Simulation summary

Calculations on Pd4Zn5 [I4/mmm] with DFT-PBEsol yield a cell volume of 252.5 Å³ and a number of formula units Z of 2.
With DFT (r2SCAN), we obtain for VWO5 [I4mm] a cell volume of 231.7 Å³, a number of atoms in the cell of 14 and a volume per atom of 16.55 Å³.
Calculations on B3 zinc oxide with PET-OMat-S (machine-learned potential) yield a volume of the conventional unit cell (8 atoms) of 99.16 Å³.
With rev-vdW-DF2, we obtain for HfTi2SSe5 [P3m1] a conventional cell volume of 199.0 Å³ and a number of formula units Z of 1.
Calculations on hexagonal lanthanum oxide [P-3m1] with DFT (r2SCAN) yield a volume of the conventional unit cell (Z = 1) of 81.90 Å³.
With hybrid DFT (HSE06), we obtain for Ga2Al2BAs5 [R3m] a unit cell volume (hexagonal axes, Z = 3) of 632.7 Å³ and a volume per atom of 21.09 Å³.
Calculations on Sc2GeTe [R-3m] with DFT (r2SCAN) yield a unit cell volume (hexagonal axes) of 280.7 Å³ and a number of formula units Z of 3.
With PBE+U, we obtain for Sr3SmV2O9 [P63/mmc] a cell volume V of 428.4 Å³ and a number of atoms in the cell of 30.
With DFT (r2SCAN), we obtain for Ni2SnPbO6 [R3] a unit cell volume (hexagonal axes) of 344.3 Å³ and a number of formula units Z of 3.
With DFT-PBEsol, we obtain for BeCu2Br4 [I-42m] a volume of the unit cell of 320.7 Å³, a number of atoms in the cell of 14 and a volume per atom of 22.91 Å³.
Calculations on Ga2GeTe [I-42d] with r²SCAN+rVV10 yield a volume of the unit cell (16 atoms) of 418.2 Å³.
Calculations on CaNiCN [P4/nmm] with DFT (r2SCAN) yield a cell volume of 87.90 Å³ and a number of atoms in the cell of 8.